{"compound": "pyrite-type magnesium ditelluride", "space_group": "Pa-3", "method": "LAK", "calculated band gap [eV]": 1.67}
{"compound": "L12 AlFe3", "system": "(111) surface, 6.2 Å thick layer", "method": "r2SCAN+rVV10", "density of electronic states g(E) within roughly 0.2 eV on either side of the Fermi level [states/eV per atom]": 0.650, "largest local spin magnetic moment μ_spin [μB]": 2.707}
{"compound": "Bi3CoOs3O13", "space_group": "Cm", "method": "DFT-r2SCAN", "max. atomic moment [μB]": 0.93, "Js [T]": 0.08, "magnitude of the spin polarisation P at the Fermi energy [%]": 11, "energetic preference for ferromagnetism over the lowest-lying alternative ordering [meV per magnetic atom]": -74}
{"compound": "U2PtC2", "space_group": "I4/mmm", "method": "r2SCAN+rVV10", "max. atomic moment [μB]": 1.28, "Js [T]": 0.47, "magnitude of the spin polarisation P at the Fermi energy [%]": 30, "energetic preference for ferromagnetism over the lowest-lying alternative ordering [meV per magnetic atom]": 33}
{"compound": "RuVO4", "space_group": "Cm", "system": "non-spin-polarized", "method": "DFT-r2SCAN", "volumetric mass density [g cm⁻³]": 5.88, "cohesive energy (E_coh) [eV atom⁻¹]": 5.62, "electronic DOS g(EF) [per eV per atom]": 0.591}
{"compound": "TaNbC2", "space_group": "P-4m2", "method": "PET-OMAD-S (machine-learned potential)", "single-crystal elastic constant C44 [GPa]": 77.81, "VRH Poisson's ratio": 0.368, "speed of sound (longitudinal, polycrystalline) [km s⁻¹]": 5.837, "speed of sound (shear waves, polycrystal) [km s⁻¹]": 2.670, "θD from elastic constants [K]": 373.4}
{"compound": "CsYbP", "space_group": "P4/nmm", "method": "r2SCAN+rVV10", "formation enthalpy [eV atom⁻¹]": -1.00}
{"compound": "half-Heusler ZrPdPb", "method": "DFT-PBE", "calculated smallest direct gap [eV]": 0.97}
{"compound": "K3Ag2Cl5", "space_group": "Imm2", "method": "DFT-r2SCAN", "net spin moment [Bohr magnetons per atom]": 0.00}
{"compound": "Sn2Pt2S3Se5", "space_group": "Pm", "system": "two-dimensional crystal, 1 ML", "method": "rVV10", "cleavage energy Ecl [J m⁻²]": 0.38}
{"compound": "Nb2Os3Si", "space_group": "P63/mmc", "method": "DFT-r2SCAN", "formation enthalpy [eV atom⁻¹]": -0.25}
{"compound": "cubic SrIrO3", "method": "DFT-r2SCAN", "volumetric mass density [g cm⁻³]": 8.77, "energy above the lowest-energy combination of other phases [meV atom⁻¹]": 143, "cohesive energy (E_coh) [eV atom⁻¹]": 5.19, "electronic DOS g(EF) [per eV per atom]": 0.49}